| compound | symmetry | method | remark | result |
|---|---|---|---|---|
| Ba3TiTe5 | Imm2 | r²SCAN+rVV10 | - | unit cell volume (72 atoms) 2395 Å³; volume per atom 33.26 Å³ |
| marcasite-type RuSb2 | Pnnm | DFT-LDA | - | unit cell volume (Z = 2) 126.5 Å³ |
| BaCo2Sb2 | I4/mmm | r²SCAN+rVV10 | - | unit cell volume 225.1 Å³; number of formula units Z 2 |
| Ba3Sc2O5Cl2 | I4/mmm | optB86b-vdW | - | unit cell volume 431.5 Å³; number of atoms in the cell 24 |
| Li3Ag2F5 | Immm | SevenNet-0 (machine-learned potential) | doubtful: it relaxed to a cell whose proportions differ from the given one's by over 8% | unit cell volume (20 atoms) 241.0 Å³ |
| Rb2TiCl4Br2 | Imm2 | PET-OMAD-S (machine-learned potential) | - | unit cell volume 515.5 Å³; number of atoms in the cell 18 |
| CaZn2Al2 | P4/mmm | r2SCAN meta-GGA | - | unit cell volume 95.04 Å³; number of formula units Z 1 |
| YAgSn2Se4 | Cmmm | r²SCAN+rVV10 | - | unit cell volume (16 atoms) 405.0 Å³ |
| ZrIr | Pmma | r2SCAN meta-GGA | - | unit cell volume (Z = 6) 220.1 Å³; volume per atom 18.34 Å³ |
| ScNbN2 | P6_3/mmc | r²SCAN+rVV10 | - | unit cell volume (8 atoms) 85.92 Å³ |
| cubic CsFeO2 | - | r²SCAN+rVV10 | - | unit cell volume (32 atoms) 603.8 Å³; volume per atom 18.87 Å³ |
| ordered Ga0.5Al0.5As0.5Sb0.5 | R3m | DFT (PBE) | - | unit cell volume (hexagonal axes) 320.6 Å³; number of atoms in the cell 12 |
| Zn2SnS4 | I-4 | HSE06 hybrid DFT | - | unit cell volume 318.2 Å³; number of formula units Z 2 |
| In4PSb3 | Amm2 | vdW-DF-cx | - | unit cell volume 530.0 Å³; number of atoms in the cell 16 |
| KCaAsS4 | P2_1/m | r²SCAN+rVV10 | - | unit cell volume 355.6 Å³; number of formula units Z 2 |
| GeTe | P-6m2 | PET-OMAD-S (machine-learned potential) | - | unit cell volume (Z = 1) 51.50 Å³ |
| Ca4LiSn2 | R-3m | DFT-LDA | - | unit cell volume (hexagonal axes, 21 atoms) 597.4 Å³ |
| WAs | Pnma | r2SCAN meta-GGA | - | unit cell volume 130.6 Å³; number of formula units Z 4 |
| RuWPtAl | F-43m | DFT (PBEsol) | - | unit cell volume (16 atoms) 233.4 Å³ |
| La2AgIn8 | P4/mmm | r2SCAN meta-GGA | - | unit cell volume 289.2 Å³; number of formula units Z 1; volume per atom 26.29 Å³ |
| GeSnC | P-3m1 | rev-vdW-DF2 | - | unit cell volume 112.0 Å³; number of formula units Z 2 |
| AgCdInS3 | Cm | HSE06 hybrid DFT | - | unit cell volume (12 atoms) 301.1 Å³; volume per atom 25.09 Å³ |
| Cd7Ge | P4/mmm | DFT (PBEsol) | - | unit cell volume 166.9 Å³; number of atoms in the cell 8 |
| CaIrN | P4_2/mmc | SCAN+rVV10 | - | unit cell volume 94.13 Å³; number of atoms in the cell 6 |